First-principles data

formula; space group; method; unit cell volume (Z = 2) [Å³]
InK3F6; P2_1/c, #14; DFT-PBE; 374.0